Simulation summary

Q: What does r2SCAN give for Re₄OsAl₃ (P4/mmm, No. 123)?
A: The cell volume V is 112.6 Å³, the number of formula units Z is 1 and the volume per atom is 14.07 Å³.

Q: What does MACE-MPA-0 (machine-learned potential) give for ScTiP₂ (R3̄m, No. 166)?
A: The cell volume (hexagonal axes) is 200.4 Å³ and the number of atoms in the cell is 12.

Task: estimate the r2SCAN result for SrNb₂Si₂C (P4/mmm, No. 123).
Answer: unit cell volume (Z = 1) 108.3 Å³ and volume per atom 18.05 Å³

Q: What does HSE06 give for MoSi₅C₆ (P3m1, No. 156)?
A: The cell volume V is 128.1 Å³ and the number of atoms in the cell is 12.

Task: estimate the HSE06 result for Ca₄Sn₂SeO₇ (Pm, No. 6).
Answer: cell volume V 204.1 Å³ and number of atoms in the cell 14

Task: estimate the HSE06 result for CdInAsS (R3m, No. 160).
Answer: cell volume (hexagonal axes, Z = 3) 324.9 Å³

Q: What does r²SCAN+rVV10 give for Rb₄K₂SbAs (P6̄m2, No. 187)?
A: The unit-cell volume is 341.3 Å³ and the number of formula units Z is 1.

Task: estimate the r²SCAN+rVV10 result for NbPd₂Te₃ (P2₁/m, No. 11).
Answer: cell volume V 295.2 Å³ and number of formula units Z 2

Task: estimate the PBEsol result for Ga-I.
Answer: cell volume V (8 atoms) 155.2 Å³ and volume per atom 19.39 Å³

Q: What does r2SCAN give for LaMn₄Si₂ (P4₂/mnm, No. 136)?
A: The conventional cell volume (14 atoms) is 243.5 Å³.

Task: estimate the OFR2 result for HfAgGa₂ (P4/mmm, No. 123).
Answer: unit cell volume (4 atoms) 67.06 Å³

Q: What does r²SCAN+rVV10 give for C₁₇H₁₄O₃ (P1̄, No. 2)?
A: The unit cell volume (Z = 2) is 612.7 Å³.

Task: estimate the optPBE-vdW result for SiP (R3̄m, No. 166).
Answer: cell volume (hexagonal axes, 12 atoms) 255.1 Å³ and volume per atom 21.26 Å³

Q: What does r²SCAN+D3(BJ) give for Pt₃Se₄Te₂ (P3m1, No. 156)?
A: The conventional cell volume (Z = 1) is 197.1 Å³ and the volume per atom is 21.90 Å³.

Task: estimate the PBEsol result for Ge₉Si₇ (Pm, No. 6).
Answer: cell volume V 343.1 Å³, number of formula units Z 1 and volume per atom 21.44 Å³

Task: estimate the r2SCAN result for La₂ZnO₄ (Pnma, No. 62).
Answer: unit cell volume 482.4 Å³ and number of formula units Z 4

Q: What does r2SCAN give for BaAu₂Pb₂ (P2₁/m, No. 11)?
A: The volume of the conventional unit cell (Z = 2) is 285.3 Å³ and the volume per atom is 28.53 Å³.

Q: What does PBEsol give for CsRbKP (F4̄3m, No. 216)?
A: The cell volume is 547.6 Å³ and the number of atoms in the cell is 16.

Q: What does PBEsol give for BeHgSi2P4 (I-4)?
A: The cell volume V (16 atoms) is 297.1 Å³ and the volume per atom is 18.57 Å³.

Q: What does HSE06 give for In₃AlGa₃P₂As₅ (Cm, No. 8)?
A: The unit cell volume is 684.0 Å³ and the number of formula units Z is 2.

Q: What does PBEsol give for SrSc₂NbO₆ (R32, No. 155)?
A: The cell volume (hexagonal axes, 30 atoms) is 375.4 Å³ and the volume per atom is 12.51 Å³.

Task: estimate the PBEsol result for stannite-type Cu₂HgGeTe₄.
Answer: unit-cell volume 447.4 Å³ and number of atoms in the cell 16

Q: What does MACE-MPA-0 (machine-learned potential) give for HfTi₂NbN₄ (P2/m, No. 10)?
A: The volume of the conventional unit cell is 83.52 Å³ and the number of atoms in the cell is 8.

Q: What does r2SCAN give for Sr₂Au₄ZnGa₃ (P4̄m2, No. 115)?
A: The unit cell volume is 213.4 Å³ and the number of formula units Z is 1.

Task: estimate the HSE06 result for AgGaSeS (I212121).
Answer: unit cell volume (Z = 4) 373.9 Å³ and volume per atom 23.37 Å³

Q: What does r2SCAN give for Li₃Cu₂W₄O₁₆ (P1, No. 1)?
A: The cell volume V (25 atoms) is 274.0 Å³.

Q: What does PBEsol give for NiAs-type NiTe?
A: The unit cell volume (4 atoms) is 70.76 Å³.

Task: estimate the r2SCAN result for Ru15B24P (P3m1).
Answer: unit cell volume 376.0 Å³ and number of formula units Z 1

Q: What does r²SCAN+D4 give for ZrNF (R3̄m, No. 166)?
A: The volume of the unit cell (hexagonal axes, 18 atoms) is 237.6 Å³.

Q: What does LDA give for Ru₃Zr₂Si (P3̄m1, No. 164)?
A: The conventional cell volume is 90.96 Å³ and the number of formula units Z is 1.

Q: What does LDA give for Ge₆SiC (P3m1, No. 156)?
A: The conventional cell volume (8 atoms) is 150.8 Å³ and the volume per atom is 18.85 Å³.

Q: What does r2SCAN give for TiMn₂Ge₂ (I4/mmm, No. 139)?
A: The unit cell volume is 149.8 Å³, the number of formula units Z is 2 and the volume per atom is 14.98 Å³.